[r²SCAN+rVV10] Bi2SiO5(110) covered by Pd(100): shortest nearest-neighbor distance across the interface = 2.16 Å, interface dipole Δ = 1.10 eV
[r²SCAN+rVV10] P-31m Ta2N(11-2-1) on R-3m Bi2Se3(0001): shortest nearest-neighbor distance across the interface = 2.53 Å, interface dipole Δ = -0.89 eV
[r²SCAN+rVV10] Immm V3B4(001) on R-3m NiCl2(0001): shortest nearest-neighbor distance across the interface = 2.37 Å
[r²SCAN+rVV10] Im-3m Li(110) on Fm-3m Cs2ZrCl6(110): shortest nearest-neighbor distance across the interface = 2.31 Å, interface dipole Δ = -0.29 eV